{"formula": "TiSiC₂", "sg": "P3m1, No. 156", "case": "uniaxially strained by +1% along [1-100]", "xc": "PBEsol", "K0 [GPa]": 175}
{"formula": "SrAu₂", "sg": "Imma, No. 74", "xc": "r2SCAN+rVV10, for the best-conducting or the mean polarisation", "lowest plasmon energy ħω_p (highest-conductivity or averaged polarization) [eV]": 7.43}
{"formula": "Sr₂IrSiC₆", "sg": "P-6m2, No. 187", "case": "wavelength: 633, thickness: 10", "xc": "PBEsol", "color coordinate b*": 5, "C* (CIE L*C*h)": 14, "solar absorption efficiency of a flat surface [%]": 45, "light transmittance τv of a layer of thickness 10 nm under daylight illumination [%]": 59, "energy width of the hyperbolic regime [eV]": 0.69, "polarised reflectance contrast ΔR at 633 nm [points]": 56}
{"formula": "CsNaZrO₃", "sg": "I4mm, No. 107", "xc": "r2SCAN, of the electrons alone, at long wavelengths", "refractive index": 1.873, "Δn": 0.078}
{"formula": "Mn₂AsBr", "sg": "P-3m1, No. 164", "xc": "r2SCAN+U+rVV10", "maximum magnetic moment on an individual atom [μ_B]": 4.54, "Js [T]": 0.00, "energy gain of the FM state over the most stable alternative spin configuration [meV per magnetic atom]": -190.6}
{"formula": "B2 CaTl", "xc": "PET-OMAD-S (machine-learned potential)", "Voigt–Reuss–Hill shear modulus [GPa]": 15.76, "E_Hill [GPa]": 41.04, "elastic stiffness coefficient c11 [GPa]": 42.74, "elastic stiffness coefficient c12 [GPa]": 30.58, "elastic stiffness coefficient c44 [GPa]": 29.17, "isotropic Poisson ratio (VRH)": 0.302}
{"formula": "ordered BaTe₀.₂₅Se₀.₇₅", "sg": "Pm-3m, No. 221", "xc": "PBEsol", "theoretical bandgap energy [eV]": 1.7}
{"formula": "SrBeO₂", "sg": "I-42d, No. 122", "xc": "r2SCAN", "E_form [eV per atom]": -2.8}
{"formula": "Tm2NiSiO6", "sg": "P21/c", "xc": "PBE", "E_form [eV per atom]": -2.8}
{"formula": "ordered AlAs₀.₅P₀.₅", "sg": "P-4m2, No. 115", "xc": "PBEsol", "isotropic average of the lattice thermal conductivity tensor at room temperature [W/m-K]": 50.25, "κL perpendicular to c at room temperature [W/m-K]": 53.51, "average κL at room temperature (isotopically pure) [W/m-K]": 50.25}
{"formula": "LiRhSn₄", "sg": "I4/mcm, No. 140", "xc": "PBE", "theoretical density [g/cc]": 7.52, "energy relative to competing phases [meV/atom]": -36, "cohesion energy [eV per atom]": 3.69, "electronic DOS g(EF) [per eV per atom]": 0.27}
{"formula": "β-MoB", "sg": "Cmcm", "observed": "density = 8.5 g/cm³ (β, orthorhombic)", "xc": "r2SCAN+rVV10", "theoretical density [g/cc]": 8.65, "energy relative to competing phases [meV/atom]": 12, "cohesion energy [eV per atom]": 6.68, "electronic DOS g(EF) [per eV per atom]": 0.42}